At the r2SCAN meta-GGA level, La2TiAu3Ge4 in P-4m2, no. 115 shows a volume of the conventional unit cell (Z = 1) of 210.0 Å³ and a volume per atom of 21.00 Å³.